{"formula": "YCu6Al6", "sg": "Immm", "xc": "r2SCAN meta-GGA", "K0 [GPa]": 124}
{"formula": "TaPd₆Ga", "sg": "P4/mmm, no. 123", "xc": "r2SCAN meta-GGA", "λ_dip (reflectance) [nm]": 580, "dip reflectance [%]": 59}
{"formula": "Ni₇Pt₅", "sg": "Pmmm, no. 47", "xc": "r2SCAN + spin-orbit coupling", "spin magnetization [T]": 0.61}
{"formula": "perovskite TbRhO₃", "xc": "r2SCAN meta-GGA", "B/G": 2.68, "longitudinal speed of sound [km/s]": 5.91, "transverse speed of sound [km/s]": 2.95, "average speed of sound [km/s]": 3.31, "Debye temperature (ΘD) [K]": 437, "glass limit of κ_lat [W/mK]": 1.3}
{"formula": "CsSmCdTe3", "sg": "Cmcm", "case": "(130) surface", "xc": "r2SCAN meta-GGA", "surface formation energy [J/m^2]": 0.27}
{"formula": "ScZrAl19B42", "sg": "Pm", "xc": "r2SCAN meta-GGA", "heat of formation [eV/atom]": -0.12}
{"formula": "CuAlSSe", "sg": "Cc", "xc": "HISS", "computed band-gap energy [eV]": 3.29}
{"formula": "In₂Ga₃P₃S₃", "sg": "Pmm2, no. 25", "xc": "r2SCAN meta-GGA", "B/G": 1.88, "longitudinal speed of sound [km/s]": 4.62, "transverse speed of sound [km/s]": 2.58, "average speed of sound [km/s]": 2.87, "Debye temperature (ΘD) [K]": 300, "glass limit of κ_lat [W/mK]": 0.67}